[r²SCAN] PtTiO₄ [Pnma, orthorhombic], temperature: 300: c-axis phonon thermal conductivity κph at T = 300 K (Boltzmann transport equation, r²SCAN meta-GGA) = 1.74 W/(m K)
[r²SCAN] Pb₄TiSn₂TeO₁₃ [P2₁, monoclinic], temperature: 300: c-axis phonon thermal conductivity κph at T = 300 K (Boltzmann transport equation, r²SCAN meta-GGA) = 0.96 W/(m K)
[r²SCAN+rVV10] MgHgTe2 [I-42d], temperature: 300: c-axis phonon thermal conductivity κph at T = 300 K (Boltzmann transport equation, r²SCAN meta-GGA) = 0.73 W/(m K)